Computed values

When gallium substituting for phosphorus (Ga_P) in MgP2 (space group Pna2_1, no. 33) is calculated with the study of a defect (r²SCAN, along one configuration coordinate), the full width at half maximum of the defect emission at 300 K is 0.28 eV and the Huang-Rhys factor of the defect is 9.5.
When thorium substituting for protactinium (Th_Pa) in Li3PaS4 (space group P2/c, no. 13) is calculated with the study of a defect (r²SCAN, along one configuration coordinate), the full width at half maximum of the defect emission at 300 K is 0.49 eV and the Huang-Rhys factor of the defect is 21.6.